Calculated properties

Within r2SCAN with HSE06 band edges, O_{Sb} in tetragonal Ti2FePtSb2 (I-42d) (under the most favorable growth conditions for the defect) is found to have a formation energy with Fermi level at valence band top (charge +1) of 4.53 eV, a formation energy with Fermi level at valence band top (charge 0) of 5.25 eV, a formation energy with Fermi level at valence band top (charge -1) of 6.11 eV and a formation energy with Fermi level at valence band top (charge -3) of 7.73 eV. amorphous Si85Al15 oxynitride with 52% N was studied in r2SCAN+rVV10 (remark: a learned potential made the glass), where its Cahill-Pohl minimum thermal conductivity at 300 K equals 1.5 W/(m K), its Cahill-Pohl minimum thermal conductivity at high temperature equals 2.0 W/(m K), its longitudinal speed of sound equals 8.74 km/s and its transverse speed of sound equals 4.96 km/s. Within PBEsol+SOC, the (11-20) surface of hexagonal Gd2O3 (P-3m1) (5.6 Å film) is found to have a surface energy of 1.5 J/m². monoclinic Zr2(CN2)N2 (P2_1/c) was studied in r2SCAN, where its net magnetic moment equals 0.0 μB per atom. Within r2SCAN+rVV10, tetragonal BaSr2AsN (P4/mmm) is found to have an interband ε2 (0.5 eV) of 0.31, an interband ε2 (0.75 eV) of 0.52, an interband ε2 (1 eV) of 0.60, an interband ε2 (1.25 eV) of 1.3, an interband ε2 (1.5 eV) of 2.5 and an interband ε2 (2 eV) of 4.7. monoclinic Sr3NiC4 (C2/m) was studied in r2SCAN, where its permittivity at 633 nm (ε1) equals 0.73 and its permittivity at 633 nm (ε2) equals 6.7. Within r2SCAN, a (01-15)-oriented L11 AgSbTe2 surface is found to have a surface ionization energy of 4.6 eV. amorphous BeO/Si was studied in dielectric-dependent PBE0 (remark: a learned potential made the glass; this method failed its lab check), where its calculated insulator gap equals 8.335 eV. Within r2SCAN+rVV10, Tl6Se2S (C2/m) is found to have a formation energy of -0.4 eV per atom. monoclinic Mg7In2Al2 (C2/m) was studied in r2SCAN, where its plasma frequency equals 6.02 eV, its rms Fermi velocity equals 9.16 ×10⁵ m/s, its resistivity times mean free path equals 13.3 ×10⁻¹⁶ Ω m², its lowest plasma frequency equals 5.58 eV, its highest plasma frequency equals 6.73 eV and its resistivity times mean free path along best axis equals 11.0 ×10⁻¹⁶ Ω m². Within r2SCAN, a (100)-oriented monoclinic ZnAs2 surface (P2_1/c) (remark: on (100), next to As and Zn) is found to have a barrier to splitting adsorbed H2 in r2SCAN of 1.10 eV, a barrier to splitting gaseous H2 in r2SCAN of 1.042 eV, an energy of H2's fragments side by side in r2SCAN of 0.42 eV and a transition-state energy for splitting H2 in r2SCAN of 1.04 eV. Within r2SCAN+rVV10, trigonal W2MnTe4Se2 (P3m1) (remark: not the ground state) is found to have a formation energy of -0.2 eV per atom. Within r2SCAN+D3(BJ), monoclinic HfZr2TiTe8 (P2/m) (under 2 GPa pressure) is found to have a lattice constant a of 6.704 Å, a lattice constant b of 3.875 Å, a lattice constant c of 12.96 Å, a density of 7.054 g/cm³, a mean distance to the nearest neighbour of 2.830 Å and a shortest distance from Hf to its first shell of neighbours of 2.841 Å. Within r2SCAN, a random mixed crystal of ScAg2Au2 (I4/m) is found to have a mean nearest neighbour distances (Sc–Ag) of 2.96 Å, a mean nearest neighbour distances (Sc–Au) of 2.89 Å, a mean nearest neighbour distances (Ag–Ag) of 2.91 Å, a mean nearest neighbour distances (Ag–Au) of 2.92 Å and a mean nearest neighbour distances (Au–Au) of 2.96 Å. Within HISS, a (001)-oriented perovskite InCrO3 surface (10.3 Å thick layer) (remark: not the ground state) is found to have a surface ionization energy of 7.0 eV. Within r2SCAN, a (11-20)-oriented hexagonal PuRu3B2 surface (P6/mmm) (top layer a half-occupied layer of Ru, then PuRuB2) is found to have a work function of 4.0 eV. tetragonal Hg2GeSiAs4 (I-4) (for T = 600 K) was studied in r2SCAN+rVV10, where its lattice thermal conductivity (a) equals 0.50 W/(m K), its lattice thermal conductivity (b) equals 0.50 W/(m K) and its lattice thermal conductivity (c) equals 0.45 W/(m K). tetragonal Sc4InN5 (I4/m) was studied in GAM, where its volume equals 12 Å³ per atom. Within PBEsol+DMFT, trigonal Mn2Co3Sn (P-3m1) (lattice fixed to that of Mn2Co3Ge) is found to have a largest lasting moment of a d shell in the paramagnet of 3.286 μB and a largest instantaneous moment of a d shell of 3.491 μB. Within r2SCAN+rVV10 with HSE06 band edges, Ag vacancy in Ag2InAlSe4 (I-4) (site 2c at 0 0.5 0.25, in the growth that favours it most) is found to have a formation energy with Fermi level at valence band top (charge 0) of 0.88 eV and a formation energy with Fermi level at valence band top (charge -1) of 0.97 eV. the MgI2(0001)/RbSmS2(0001) interface was studied in r2SCAN+rVV10, where its work of separation equals 0.150 J/m², its shortest distance across equals 3.82 Å and its interface dipole equals 0.515 eV. Within HSE06, monoclinic Rb4SbAsSn2H2 (Pm) is found to have a volume of 34 Å³ per atom. Within r2SCAN, rhombohedral Ti3NbAl2C2 (R-3m) (nonmagnetic calculation) is found to have a volume of 14 Å³ per atom. Al22Si18O42N18 glass was studied in r2SCAN+rVV10 (remark: a learned potential made the glass), where its electronic dielectric constant equals 3.02 and its static dielectric constant equals 7.55. Within r2SCAN, cubic Y2RhIr (Fm-3m) (remark: metallic, and in good metals electrons carry most of the heat) is found to have an electronic thermal conductivity by Wiedemann Franz at 300 K (PBEsol) of 120 W/(m K), a bulk over shear modulus of 3.31, a longitudinal sound speed of 4.28 km/s, a transverse sound speed of 1.99 km/s, a mean sound speed of 2.24 km/s, a Debye temperature of 246 K and a minimum lattice thermal conductivity of 0.63 W/(m K). Within HSE06 + SOC, holes in the valence band of hexagonal Ba7Cl2F12 (P-6) (remark: The holes are so heavy that they may hop rather than move in bands, which the calculation assumes) is found to have a Seebeck coefficient at 300 K (doping 1e+18 per cm³) of 670 μV/K, a Seebeck coefficient at 300 K (doping 1e+19 per cm³) of 471 μV/K, a Seebeck coefficient at 300 K (doping 1e+20 per cm³) of 271 μV/K and a Seebeck coefficient at 300 K (doping 1e+21 per cm³) of 60 μV/K. Within r2SCAN, orthorhombic YCu4Al (Cmmm) is found to have an electrons per atom (filled shells, Y 4d) of 2.3, a band centre from the Fermi level (filled shells, Y 4d) of -2.44 eV, an electrons per atom (filled shells, Cu 3d) of 9.7, a band centre from the Fermi level (filled shells, Cu 3d) of -3.28 eV, an electrons per atom (filled shells, Al 3p) of 2.8 and a band centre from the Fermi level (filled shells, Al 3p) of -3.16 eV. orthorhombic InVO4 (Cmcm) was studied in r2SCAN+U, where its formation energy equals -2.2 eV per atom. Within r2SCAN, (NH4)2NaAlF6 (Fm-3m) is found to have an energy above hull of 0.0 meV/atom, a cohesive energy of 3.97 eV/atom and a density of 2.27 g/cm³. tetragonal Cd2HgS2Te (I-4m2) was studied in Stillinger-Weber (force field), where its lowest optical phonon at the zone centre (negative if imaginary) equals 70.19 cm⁻¹. Within r2SCAN+U, maricite NaNiPO4 (Pnma) is found to have an electron mass (along a) of 10 m_e and an electron mass (along c) of 18 m_e. Within r2SCAN+rVV10, the (101) surface of KPb4Se5 (C2/m) is found to have a surface energy of 0.3 J/m².